Calculations on Ru2La2Ge2B (C2/m) with r²SCAN yield a wavelength (dip in reflectance) of 730 nm and a reflectance (dip in reflectance) of 42 %.
Calculations on VPdK2Se4 (Fddd) with r2SCAN+rVV10 yield a wavelength (dip in reflectance) of 480 nm and a reflectance (dip in reflectance) of 24 %.